DFT results

Calculations on tetragonal SrCaTiO<sub>4</sub> in I4mm, no. 107 with r²SCAN + SOC yield a valence spin splitting of 0.00 meV and a conduction spin splitting of 0.00 meV.
Calculations on CsSnTaS5 in P-1 with r²SCAN+rVV10 yield a mean Bader basin volume (Cs) of 37.7 Å³, a mean Bader basin volume (Sn) of 17.3 Å³, a mean Bader basin volume (Ta) of 12.3 Å³ and a mean Bader basin volume (S) of 30.6 Å³.